DFT results

According to PBEsol, Bi3SbO2Se4 [Cm, monoclinic] has a unit cell volume of 478.5 Å³ and a number of formula units Z of 2.

At the PBE level, Ga2AlSbAs2 [P3m1] shows a unit cell volume of 155.2 Å³ and a number of atoms in the cell of 6.

According to PBE, Pb2SSe [P3m1] has a unit cell volume of 139.9 Å³ and a number of formula units Z of 1.

According to PBE+D3(BJ), WSSe [P-3m1, trigonal] has a unit cell volume of 111.7 Å³, a number of formula units Z of 2 and a volume per atom of 18.61 Å³.

At the r2SCAN level, V2CrC2 [Cmcm] shows a unit cell volume (Z = 4) of 188.2 Å³ and a volume per atom of 9.410 Å³.

According to SevenNet-l3i5 (machine-learned potential), Cs4CaF5 [I4/m, tetragonal] has a unit cell volume of 593.4 Å³ and a number of atoms in the cell of 20.

According to r2SCAN+rVV10, NaCrAs [Pnma, orthorhombic] has a unit cell volume (12 atoms) of 234.4 Å³.

According to GFN1-xTB (tight binding), hcp Cu [P6_3/mmc, hexagonal] has a unit cell volume of 28.01 Å³, a number of atoms in the cell of 2 and a volume per atom of 14.00 Å³.

At the r2SCAN+U level, Cr3MoO6 [R3, rhombohedral] shows a unit cell volume (hexagonal axes, 30 atoms) of 308.1 Å³.

At the PBEsol level, HfVNbN3 [I4mm, tetragonal] shows a unit cell volume of 124.2 Å³ and a number of formula units Z of 2.

At the r2SCAN level, LuScTl2Se4 [P2/m, monoclinic] shows a unit cell volume of 217.1 Å³ and a number of atoms in the cell of 8.

At the r2SCAN level, PdPtGe2 [P-3m1, trigonal] shows a unit cell volume (4 atoms) of 68.16 Å³ and a volume per atom of 17.04 Å³.

According to r2SCAN+U, CuZn4(TeO3)4Cl2 [P-1] has a unit cell volume of 374.2 Å³, a number of formula units Z of 1 and a volume per atom of 16.27 Å³.

At the LDA level, face-centered cubic Pd shows a unit cell volume (4 atoms) of 56.71 Å³.

According to LAK, Ir4ZrGa3 [Im-3m] has a unit cell volume of 245.4 Å³ and a number of atoms in the cell of 16.

According to r2SCAN, Ca3TiO5 [P4/nmm, tetragonal] has a unit cell volume (Z = 2) of 266.9 Å³.